Simulation summary

## CuScO<sub>2</sub> (copper scandium oxide) in C2/m
DFT (PBEsol) results
mean Grüneisen parameter at 300 K: 0.345
heat capacity at constant pressure at 300 K: 78.80 J/(mol K)
entropy at 298.15 K: 89.68 J/(mol K)